r2SCAN gives FeRhIrPt (Pmmm) a relative change in magnetic moment per unit volumetric strain, (dM/M)/(dV/V) of 0.47 and a K of 268 GPa.
r²SCAN shifted to the HSE06 gap gives Li4RhF7 (F-43m, #216) a direct absorption onset at α = 10 μm⁻¹ of 7.66 eV, an absorption coefficient at 589 nm from direct transitions of 0.00 per μm and a limiting efficiency of a 0.5-micrometre-thick solar cell based on the direct absorption spectrum of 0.0 %.
r²SCAN+rVV10 predicts that ZnPdCl6 (P-31c, #163) has a VB1–VB2 splitting of 0.00 eV.
r2SCAN gives V5Fe6Ga (Immm, #71) a minimum V–Fe interatomic distance of 2.50 Å and a minimum Fe–Ga interatomic distance of 2.59 Å.
GW (G0W0@r²SCAN) predicts that AgZn2InTe4 (I-42m, #121) (start: r²SCAN) has a computed Eg of 1.64 eV.
r2SCAN gives the Mg6GaGe2 (013) surface (Immm, #71) (outermost layer 3 Mg, subsurface GaGe2) a direction-averaged surface stress (tensile positive) of 0.8 N/m.
r2SCAN predicts that orthorhombic Cu4O(AsO4)2 has an electron m* (∥ b) of 3.6 m₀ and an effective mass of electrons along the crystallographic a axis of 15 m₀.
PET-OMat-S (machine-learned potential) gives D03 Cu3Al (uniaxial strain ε = +1.5% along [111]) (remark: without LO-TO splitting) a highest Γ-point phonon frequency of 287 cm⁻¹.